Computed values

cesium thallium bismuth fluoride (Cs<sub>2</sub>TlBiF<sub>6</sub>) (space group Fm-3m, cubic)
functional: DFT-r2SCAN
cell volume V: 938.4 Å³
number of formula units Z: 4
volume per atom: 23.46 Å³

TlCuSn4Te5 (space group I-4)
functional: DFT-r2SCAN
volume of the unit cell: 695.4 Å³
number of formula units Z: 2
volume per atom: 31.61 Å³

In<sub>5</sub>P<sub>2</sub>As<sub>3</sub> (space group R3m, rhombohedral)
functional: PET-MAD-S 1.6+D3(BJ) (machine-learned potential)
volume of the conventional unit cell (hexagonal axes): 807.4 Å³
number of atoms in the cell: 30

In5N2As2Sb (space group R3m)
functional: DFT-PBEsol
unit cell volume (hexagonal axes, 30 atoms): 707.2 Å³